HgTl2Pb2 (space group I4/mmm) / r2SCAN / resistivity × MFP, worst axis: 14.7 ×10⁻¹⁶ Ω m²
rhombohedral Ag3TeSe (space group #155) / r2SCAN / resistivity × MFP, worst axis: 313 ×10⁻¹⁶ Ω m²
monoclinic InTe5 (space group #8) / r2SCAN+rVV10 / resistivity × MFP, worst axis: 20.7 ×10⁻¹⁶ Ω m²
orthorhombic La3Pt2Sn3 (space group #63) / r2SCAN / resistivity × MFP, worst axis: 64.5 ×10⁻¹⁶ Ω m²
orthorhombic Y4BiAs2 (space group #63) / r2SCAN+rVV10 / resistivity × MFP, worst axis: 89.4 ×10⁻¹⁶ Ω m² / current spin polarisation P: 28 %
tetragonal Fe4Zn (space group #87) / r2SCAN / resistivity × MFP, worst axis: 10.3 ×10⁻¹⁶ Ω m² / current spin polarisation P: 75 %
Y2TiPd9 (space group P4/mmm) / r2SCAN / resistivity × MFP, worst axis: 21.9 ×10⁻¹⁶ Ω m²
tetragonal Sr2IrCu3Ge4 (space group #115) / r2SCAN / resistivity × MFP, worst axis: 41.6 ×10⁻¹⁶ Ω m²
tetragonal ScZr3Pd12 (space group #123) / r2SCAN / resistivity × MFP, worst axis: 57.4 ×10⁻¹⁶ Ω m²
tetragonal Ta3Nb4W (space group #123) / r2SCAN / resistivity × MFP, worst axis: 5.16 ×10⁻¹⁶ Ω m²
orthorhombic Dy3Ga5 (space group #62) / r2SCAN / resistivity × MFP, worst axis: 37.8 ×10⁻¹⁶ Ω m²
tetragonal LaYGa2 (space group #123) / r2SCAN / resistivity × MFP, worst axis: 29.6 ×10⁻¹⁶ Ω m²
Rh4Cu3Sb (space group I4/mmm) / r2SCAN / resistivity × MFP, worst axis: 9.81 ×10⁻¹⁶ Ω m²
rhombohedral CaIr3Si7 (space group #167) / r2SCAN / resistivity × MFP, worst axis: 51.1 ×10⁻¹⁶ Ω m²
KLi6ZrO6 (space group R-3m) / r2SCAN / resistivity × MFP, worst axis: 37.5 ×10⁻¹⁶ Ω m² / current spin polarisation P: -100 %
tetragonal Ca2MgPd5Zn2 (space group #127) / r2SCAN / resistivity × MFP, worst axis: 20.1 ×10⁻¹⁶ Ω m²
orthorhombic MgCrB14 (space group #74) / r2SCAN / resistivity × MFP, worst axis: 51.1 ×10⁻¹⁶ Ω m²
La3Pd7Ge2 (space group I4/mmm) / r2SCAN / resistivity × MFP, worst axis: 30.5 ×10⁻¹⁶ Ω m²
tetragonal Ta3FeRu2 (space group #123) / r2SCAN / resistivity × MFP, worst axis: 33.5 ×10⁻¹⁶ Ω m²
orthorhombic La2Zn5Sn (space group #63) / r2SCAN / resistivity × MFP, worst axis: 46.3 ×10⁻¹⁶ Ω m²
rhombohedral MnNi4Al3 (space group #166) / r2SCAN / resistivity × MFP, worst axis: 12.6 ×10⁻¹⁶ Ω m²
monoclinic Ca2MnScO6 (space group #14) / r2SCAN+U / resistivity × MFP, worst axis: 64.3 ×10⁻¹⁶ Ω m² / current spin polarisation P: 100 %
V3S (space group P42/nbc) / r2SCAN / resistivity × MFP, worst axis: 26.3 ×10⁻¹⁶ Ω m²
Pd8Zn2Al (space group C2/m) / r2SCAN / resistivity × MFP, worst axis: 24.4 ×10⁻¹⁶ Ω m²
orthorhombic Mg2Ir (space group #63) / r2SCAN / resistivity × MFP, worst axis: 22.5 ×10⁻¹⁶ Ω m²
monoclinic Co5Ni5Pt2 (space group #12) / r2SCAN / resistivity × MFP, worst axis: 11.0 ×10⁻¹⁶ Ω m² / current spin polarisation P: 62 %
orthorhombic NiPdAs (space group #62) / r2SCAN / resistivity × MFP, worst axis: 12.6 ×10⁻¹⁶ Ω m²
Y3In2Ga2 (space group C2/m) / r2SCAN / resistivity × MFP, worst axis: 26.9 ×10⁻¹⁶ Ω m² / current spin polarisation P: 11 %
tetragonal TiCuZn6 (space group #123) / r2SCAN / resistivity × MFP, worst axis: 21.9 ×10⁻¹⁶ Ω m² / current spin polarisation P: -13 %
tetragonal Ni2IrGe (space group #123) / r2SCAN / resistivity × MFP, worst axis: 18.1 ×10⁻¹⁶ Ω m² / current spin polarisation P: 37 %
tetragonal YPtAl5 (space group #123) / r2SCAN / resistivity × MFP, worst axis: 27.9 ×10⁻¹⁶ Ω m²
CaPt2Si2 (space group I4/mmm) / r2SCAN / resistivity × MFP, worst axis: 14.9 ×10⁻¹⁶ Ω m²